First-principles data

HSE06 predicts that non-crystalline (SiO2)0.844(Sc2O3)0.156 (remark: a learned potential made the glass) has a calculated band gap including tail states of 5.552 eV.
r²SCAN gives amorphous silicon aluminum oxynitride (Si₀.₅₂Al₀.₄₈O₁.₂₃₇N₀.₃₄₉) (remark: a learned potential made the glass) a calculated band gap including tail states of 3.574 eV.